Calculated properties

Calculations on electrons in Au3SbS3 in R3c with r2SCAN with spin–orbit coupling yield a Seebeck coefficient S at T = 300 K and doping concentration 1e+18 cm⁻³ of -538 μV/K, a Seebeck coefficient S at T = 300 K and doping concentration 1e+19 cm⁻³ of -343 μV/K, a Seebeck coefficient S at T = 300 K and doping concentration 1e+20 cm⁻³ of -161 μV/K and a Seebeck coefficient S at T = 300 K and doping concentration 1e+21 cm⁻³ of -36 μV/K. Calculations on Sr2Au4Zn2Ga in I4/mmm with r2SCAN yield an Au–Ga nearest-neighbor distance of 2.60 angstrom, an Au–Zn nearest-neighbor distance of 2.68 angstrom and a Sr–Au nearest-neighbor distance of 3.22 angstrom. Calculations on RbLa2CuS4 in Cmcm, no. 63 with r2SCAN+rVV10 yield a zz component of the Rb electric-field-gradient tensor in its principal axis system of -1.78 ×10²¹ V/m², an electric field gradient asymmetry η at the rubidium nucleus of 0.19, a magnitude of the Rb quadrupole coupling constant of 5.75 MHz, a maximum rubidium nuclear quadrupole resonance (NQR) frequency of 2.89 MHz, a zz component of the La electric-field-gradient tensor in its principal axis system of 1.70 ×10²¹ V/m² and an electric field gradient asymmetry η at the lanthanum nucleus of 0.13. With HSEsol, we obtain for Ba2ZnTeO6 in Fm-3m a net spin moment of 0.00 μ_B/atom. Calculations on LaSnO in P4/nmm, no. 129 with r2SCAN yield an imaginary dielectric function ε_2 (interband only) at 3 eV of 9.8 and an imaginary dielectric function ε_2 (interband only) at 5 eV of 4.6. With r2SCAN with spin–orbit coupling, we obtain for GaSe2 in P1, no. 1 (remark: The undoped crystal's own electrons and holes change the coefficient by 10 μV/K or more up to 10¹⁸ per cm³ at 900 K, and the second set's often at heavier doping and lower temperature too. Those values hang on the gap, and on giving electrons and holes the same relaxation time. r2SCAN usually makes a gap too narrow. HSE06 gives these bands a gap of 1.57 eV) an intrinsic conductivity per unit relaxation time (σ/τ) at T = 600 K of 0.00045 ×10¹⁸ per Ω m s and an intrinsic conductivity per unit relaxation time (σ/τ) at T = 900 K of 0.025 ×10¹⁸ per Ω m s. Calculations on KNaTa2O6 in Fm-3m with MACE-MPA-0+D3(BJ) (machine-learned potential) yield a softest optical mode frequency at q = 0 (negative if unstable) of -40.20 cm-1. Calculations on KVF4 in Pna21 with r2SCAN+U yield an E_f of -3.22 eV per atom.